First-principles data

| crystal | space group | case | functional | remark | solution energy at the solubility limit [eV] | volume change ΔV [Å³ per solute atom] |
|---|---|---|---|---|---|---|
| orthorhombic Ir₃Si₄ | Pnma, no. 62 | single copper impurity atom | DFT (r2SCAN) | it replaces Si | -0.14 | -1.1 |
| CaLa2Mg3 | P4/mmm | dilute Si solute | DFT (r2SCAN) | it replaces Mg | 0.73 | -16.1 |